| Formula | Symmetry | Functional | Unit cell volume [Å³] | Number of formula units Z | Volume per atom [Å³] |
|---|---|---|---|---|---|
| tetragonal HgTi₂N₂ | P4mm, #99 | MACE-MPA-0 (machine-learned potential) | 85.68 | 1 | 17.14 |